{"formula": "Hf1 La2 N2 S2", "sg": "I4/mmm, no. 139", "xc": "r2SCAN meta-GGA", "remark": "without LO-TO splitting", "maximum zone-center phonon frequency (no LO-TO splitting) [cm⁻¹]": 578}
{"formula": "Bi2 F2 O9 Rb2 Se3", "sg": "Cm, no. 8", "xc": "r2SCAN meta-GGA", "remark": "signs depend on the cell's orientation", "EO coefficient r62 [pm/V]": -19.8, "EO coefficient r42 [pm/V]": 12.1, "EO coefficient r23 [pm/V]": 5.07, "EO coefficient r21 [pm/V]": -4.77, "EO coefficient r53 [pm/V]": -3.17, "EO coefficient r31 [pm/V]": -3.12}
{"formula": "Cu1 Fe5 O8", "sg": "F-43m, no. 216", "xc": "r2SCAN+U", "one-dimensional rms displacement of Cu atoms at 0 K [Å]": 0.046, "one-dimensional rms displacement of Fe atoms at 0 K [Å]": 0.040, "one-dimensional rms displacement of O atoms at 0 K [Å]": 0.053}
{"formula": "H1 Mn2 O4", "sg": "Pmc21, no. 26", "xc": "r2SCAN+U", "maximum sphere-projected spin moment [μB]": 3.30, "splitting between spin-up and spin-down bands averaged over the top 1 eV of filled states [eV]": 0.011, "average spin splitting within 1 eV above the conduction band minimum [eV]": 0.013}